First-principles data

According to r2SCAN with spin–orbit coupling, Pt4Ti2ZrSb4 (space group I-42m) (remark: The undoped crystal's own electrons and holes change the coefficient by 10 μV/K or more up to 10¹⁹ per cm³ at 900 K, and the second set's often at heavier doping and lower temperature too. Those values hang on the gap, and on giving electrons and holes the same relaxation time. HSE06 gives these bands a gap of 1.40 eV) has an intrinsic carrier concentration at 600 K of 2.4e+16 cm⁻³ and an intrinsic carrier concentration at 900 K of 1.2e+18 cm⁻³.

At the HSE06 with spin–orbit coupling level, AlCd2AgTe4 (space group I-42m) shows an intrinsic carrier concentration at 900 K of 8.6e+14 cm⁻³.

According to HSE06 with spin–orbit coupling, Cd2SeS (space group P-4m2) has an intrinsic carrier concentration at 900 K of 7.6e+14 cm⁻³.

According to r2SCAN with spin–orbit coupling, SnCdAg2S4 (space group Pm) (remark: The undoped crystal's own electrons and holes change the coefficient by 10 μV/K or more up to 10²⁰ per cm³ at 300 K, up to 10²⁰ at 600 K and up to 10²⁰ at 900 K, and the second set's often at heavier doping and lower temperature too. Those values, of which some even have their sign reversed, hang on the gap, and on giving electrons and holes the same relaxation time. r2SCAN can close a real gap. HSE06 gives these bands a gap of 0.41 eV) has an intrinsic carrier concentration at 300 K of 6.5e+18 cm⁻³, an intrinsic carrier concentration at 600 K of 2.2e+19 cm⁻³ and an intrinsic carrier concentration at 900 K of 5e+19 cm⁻³.

At the r2SCAN with spin–orbit coupling level, CaBa3Ge2 (space group Ibam) (remark: The undoped crystal's own electrons and holes change the coefficient by 10 μV/K or more up to 10¹⁸ per cm³ at 300 K, up to 10¹⁹ at 600 K and up to 10²⁰ at 900 K, and the second set's often at heavier doping and lower temperature too. Those values, of which some even have their sign reversed, hang on the gap, and on giving electrons and holes the same relaxation time. r2SCAN usually makes a gap too narrow. HSE06 gives these bands a gap of 0.33 eV) shows an intrinsic carrier concentration at 300 K of 2.4e+17 cm⁻³, an intrinsic carrier concentration at 600 K of 4.3e+18 cm⁻³ and an intrinsic carrier concentration at 900 K of 1.8e+19 cm⁻³.

According to HSE06 with spin–orbit coupling, BiSbTe2S (space group R3m) has an intrinsic carrier concentration at 300 K of 2.3e+17 cm⁻³, an intrinsic carrier concentration at 600 K of 1.6e+18 cm⁻³ and an intrinsic carrier concentration at 900 K of 6.4e+18 cm⁻³.

At the HSE06 with spin–orbit coupling level, AlRhRuTi (space group F-43m) shows an intrinsic carrier concentration at 300 K of 5.5e+15 cm⁻³, an intrinsic carrier concentration at 600 K of 1.3e+18 cm⁻³ and an intrinsic carrier concentration at 900 K of 1.1e+19 cm⁻³.

At the hybrid DFT (HSE06) level, TlMgSm (space group P-62m) shows an intrinsic carrier concentration at 300 K of 1.6e+20 cm⁻³, an intrinsic carrier concentration at 600 K of 2e+20 cm⁻³ and an intrinsic carrier concentration at 900 K of 2.6e+20 cm⁻³.